{"formula": "TaV3O8", "sg": "R-3", "xc": "HSE06 hybrid DFT", "volume of the conventional unit cell (hexagonal axes, 36 atoms) [Å³]": 340.2}
{"formula": "C4H6O3S2", "sg": "P21/c", "xc": "r2SCAN+rVV10", "volume of the conventional unit cell [Å³]": 658.2, "number of atoms in the cell": 60}
{"formula": "RuSi4P4", "sg": "P1", "xc": "r2SCAN meta-GGA", "volume of the conventional unit cell [Å³]": 151.4, "number of formula units Z": 1, "volume per atom [Å³]": 16.82}
{"formula": "Ca2Ta2Ni11Pd", "sg": "I4/mmm", "xc": "N12", "volume of the conventional unit cell [Å³]": 417.7, "number of formula units Z": 2}
{"formula": "HfNbO₆Pb₂", "sg": "P4/mmm, no. 123", "xc": "DFT-LDA", "volume of the conventional unit cell [Å³]": 132.4, "number of atoms in the cell": 10, "volume per atom [Å³]": 13.24}
{"formula": "AlIrNiTi", "sg": "P4mm, no. 99", "xc": "DFT (PBE)", "volume of the conventional unit cell (Z = 1) [Å³]": 54.90, "volume per atom [Å³]": 13.72}
{"formula": "AcKO₂", "sg": "P2₁/c, no. 14", "xc": "r2SCAN+rVV10", "volume of the conventional unit cell [Å³]": 309.3, "number of formula units Z": 4}
{"formula": "BaSrAu", "sg": "P2/m", "xc": "SevenNet-l3i5 (machine-learned potential)", "volume of the conventional unit cell [Å³]": 304.2, "number of formula units Z": 2}
{"formula": "K2NCl", "sg": "P-6m2", "xc": "PET-MAD-S 1.6 (machine-learned potential)", "volume of the conventional unit cell (8 atoms) [Å³]": 219.5}
{"formula": "ZrTiN2", "sg": "P4/mmm", "xc": "DFT (PBE)", "volume of the conventional unit cell (4 atoms) [Å³]": 44.00}
{"formula": "antifluorite Na₂Se", "xc": "r2SCAN meta-GGA", "volume of the conventional unit cell [Å³]": 311.8, "number of atoms in the cell": 12, "volume per atom [Å³]": 25.98}
{"formula": "Al₂MgS₄", "sg": "Pc, no. 7", "xc": "r2SCAN meta-GGA", "volume of the conventional unit cell (14 atoms) [Å³]": 311.2}
{"formula": "ordered InAs₀.₅Sb₀.₅", "sg": "I4̄2d, no. 122", "xc": "HSE06 hybrid DFT", "volume of the conventional unit cell [Å³]": 505.3, "number of atoms in the cell": 16}
{"formula": "Al₃Bi₃Cd₂Te₃Zn", "sg": "Cm, no. 8", "xc": "DFT (PBEsol)", "volume of the conventional unit cell [Å³]": 765.2, "number of atoms in the cell": 24}
{"formula": "CrHfTe₄", "sg": "P2/m, no. 10", "xc": "r2SCAN+rVV10", "volume of the conventional unit cell (Z = 1) [Å³]": 170.8}
{"formula": "Cu₂Nb₃", "sg": "I4/mmm, no. 139", "xc": "HSE12s", "volume of the conventional unit cell [Å³]": 157.2, "number of atoms in the cell": 10}